We ran r2SCAN with HSE06 band edges on the hydrogen interstitial in huntite C4CaMg3O12 (optimal growth conditions for forming the defect) and found that its formation energy with Fermi level at valence band top (charge +1) is -1.51 eV and its formation energy with Fermi level at valence band top (charge -1) is 5.85 eV. We ran r2SCAN with HSE06 band edges on a fluorine-on-sulfur substitution in ordered AgAlSe1.5S0.5 (C2) (optimal growth conditions for forming the defect) and found that its formation energy with Fermi level at valence band top (charge +1) is 0.35 eV, its formation energy with Fermi level at valence band top (charge 0) is 2.51 eV and its formation energy with Fermi level at valence band top (charge -1) is 3.85 eV. We ran r2SCAN+rVV10 with HSE06 band edges on a vacant mercury site in ordered Hg0.125Cd0.875Te (F-43m) (optimal growth conditions for forming the defect) (remark: further charges may be stable) and found that its formation energy with Fermi level at valence band top (charge +2) is 1.86 eV, its formation energy with Fermi level at valence band top (charge 0) is 1.90 eV and its formation energy with Fermi level at valence band top (charge -2) is 2.45 eV. We ran r2SCAN with HSE06 band edges on the hydrogen interstitial in Ruddlesden–Popper Nd2O5S2Ti2 (optimal growth conditions for forming the defect) and found that its formation energy with Fermi level at valence band top (charge 0) is 1.86 eV and its formation energy with Fermi level at valence band top (charge -1) is 3.98 eV. When a boron-on-carbon substitution in Be2C (Fm-3m) (optimal growth conditions for forming the defect) is calculated with r2SCAN with HSE06 band edges, the formation energy with Fermi level at valence band top (charge 0) is 1.59 eV and the formation energy with Fermi level at valence band top (charge -1) is 1.64 eV. When a silicon-on-nitrogen substitution in alpha-N5P3 (C2/c) (Wyckoff site 8f, x = 0.14, y = 0.36, z = 0.9, chemical potentials fixed by the decomposition phases) is calculated with r2SCAN with HSE06 band edges, the formation energy with Fermi level at valence band top (charge +3) is 4.27 eV, the formation energy with Fermi level at valence band top (charge +2) is 4.63 eV, the formation energy with Fermi level at valence band top (charge +1) is 5.62 eV, the formation energy with Fermi level at valence band top (charge 0) is 6.78 eV and the formation energy with Fermi level at valence band top (charge -1) is 8.50 eV. We ran r2SCAN with HSE06 band edges on antisite strontium on the bismuth sublattice in ferroelectric Bi2Nb2O9Sr (optimal growth conditions for forming the defect) and found that its formation energy with Fermi level at valence band top (charge -1) is 2.31 eV. When Pr on Na's site in antifluorite Na2Se (Fm-3m) (in the growth that favours it most) is calculated with r2SCAN+rVV10 with HSE06 band edges (remark: further charges may be stable), the formation energy with Fermi level at valence band top (charge +2) is -3.32 eV and the formation energy with Fermi level at valence band top (charge +1) is -1.22 eV.